First-principles data

## Co(110) (Fm-3m)/Bi12SiO20(110) (I23) interface
r2SCAN+rVV10 results
shortest distance across: 1.86 Å
interface dipole: 0.36 eV

## Nb5Se4(100) (I4/m)/Sb2S3(100) (Pnma) interface
r2SCAN+rVV10 results
shortest distance across: 2.47 Å
interface dipole: -0.49 eV